CaMgAuAl in Amm2 by r²SCAN => reflectance (450 nm) 59 %, reflectance (550 nm) 55 %, reflectance (633 nm) 54 %, reflectance (650 nm) 54 %
Ni3RhAl4 in P4/mmm, tetragonal by r²SCAN => density 6.63 g/cm³, energy above competing phases 12 meV/atom, cohesive energy 5.00 eV/atom, states at Fermi level 0.33 per eV per atom